When LiCaN [Pnma] is calculated with DFT (r2SCAN), the elastic constant (C44) is 44.1 GPa, the elastic constant (C55) is 45.0 GPa and the elastic constant (C66) is 40.8 GPa.

We ran isotropic Eliashberg theory in r2SCAN on trigonal La4Ge2I3 [P-3m1] and found that its superconducting temperature by isotropic Eliashberg theory in r2SCAN is 0.0 K.

When orthorhombic RuMgP [Pnma] is calculated with DFT (r2SCAN), the shear modulus is 76.3 GPa, the Young's modulus is 197 GPa, the Poisson ratio is 0.29, the density is 5.93 g/cm³, the hydrostatic bulk modulus is 158 GPa and the universal anisotropy index is 0.17.

We ran DFT (r2SCAN) on tetragonal ZnSrPF [P4/nmm] (at 600 K) and found that its frequency below which heat is carried in 100 nm grains (50%) is 72 cm-1 and its frequency below which heat is carried in 100 nm grains (90%) is 154 cm-1.

We ran r2SCAN+rVV10 on triclinic C16H11ClO2 [P-1] and found that its mean Bader charge (C) is 0.12 e, its mean Bader charge (H) is 0.07 e, its mean Bader charge (O) is -1.20 e and its mean Bader charge (Cl) is -0.28 e.

When monoclinic RePbO4Cl [C2/m] is calculated with r2SCAN+rVV10, the energy above hull is 54 meV/atom, the cohesive energy is 5.05 eV/atom, the density is 5.60 g/cm³ and the formation energy with spin-orbit coupling is -1.593 eV/atom.

We ran DFT (r2SCAN) on hexagonal Al3PtHf2 [P63/mmc] and found that its states at the Fermi level per eV per atom of its element (Hf 5d) is 1.18, its states at the Fermi level per eV per atom of its element (Pt 5d) is 0.28 and its states at the Fermi level per eV per atom of its element (Al 3p) is 0.15.

We ran hybrid DFT (HSE06) on a (0 0 1) slab of orthorhombic SnLa2O5 [Pnma] (terminated by O over O and Sn, from the bulk band edges) and found that its surface electron affinity is 2.1 eV.

We ran PET-OMat-S (machine-learned potential) on monoclinic CuP2MoSe6 [C2/m] (remark: doubtful: it includes the strain energy of another functional's geometry) and found that its formation energy is -0.1 eV/atom.

When La2MnRh4Ge3 [P-4m2] is calculated with DFT (r2SCAN), the bulk modulus is 134 GPa.

When a selenium-on-nitrogen substitution in hexagonal GaInSc4N2 [P-6m2] (1 in 8) is calculated with hybrid DFT (HSE06), the density of states within about 0.4 eV of the Fermi level is 0.377 states/eV per atom.

When WRhAl [P3112] is calculated with hybrid DFT (HSE06), the volume is 14 Å³/atom.

When hexagonal Zn3IrSc3Ge2 [P-62m] is calculated with DFT (r2SCAN), the electron phonon coupling lambda is 0.46, the three lowest branches share of lambda is 32 %, the superconducting temperature is 0.68 K, the superconducting temperature anisotropic is 0.93 K, the superconducting temperature by McMillan's formula is 0.81 K and the superconducting temperature by Allen and Dynes formula is 0.82 K.

When tetragonal RuScSbO6 [P42nm] (at 600 K) is calculated with DFT (r2SCAN), the lattice thermal conductivity (a) is 9.5 W/(m K), the lattice thermal conductivity (b) is 9.5 W/(m K) and the lattice thermal conductivity (c) is 12 W/(m K).

We ran DFT-PBEsol on cubic AgPF6 [Fm-3m] and found that its lowest optical phonon at the zone centre (negative if imaginary) is -51.10 cm⁻¹, its mean electronic relative permittivity is 1.939, its long-wavelength refractive index (mean over directions) is 1.392 and its birefringence (extraordinary less ordinary index) is 0.000.

When Ag2Ni2SbO6 [C2/m] is calculated with r2SCAN+U, the states at the Fermi level per eV per atom of its element (Ag 4d) is 0.23, the states at the Fermi level per eV per atom of its element (Ni 3d) is 0.36, the states at the Fermi level per eV per atom of its element (Sb 5s) is 0.001, the states at the Fermi level per eV per atom of its element (Sb 5p) is 0.013 and the states at the Fermi level per eV per atom of its element (O 2p) is 0.33.